[r²SCAN] Cu2GeHgS2Te2 in C2: Λ at κ_cum/κL = 0.5 (r2SCAN phonon BTE, 300 K) = 52.0 nm, four-phonon contribution to the total scattering rate of heat-carrying phonons at 300 K (BTE, r2SCAN) = 22.0 %
[r²SCAN] orthorhombic yttrium manganate: Λ at κ_cum/κL = 0.5 (r2SCAN phonon BTE, 300 K) = 27.2 nm, four-phonon contribution to the total scattering rate of heat-carrying phonons at 300 K (BTE, r2SCAN) = 5.0 %